{"formula": "Nb₂CN", "sg": "P6̄m2", "xc": "PET-MAD-S 1.6 (machine-learned potential)", "conventional cell volume [Å³]": 88.26, "number of atoms in the cell": 8, "volume per atom [Å³]": 11.03}
{"formula": "rhombohedral CsGeCl3", "sg": "R3m", "xc": "r2SCAN+rVV10", "conventional cell volume (hexagonal axes) [Å³]": 461.1, "number of formula units Z": 3}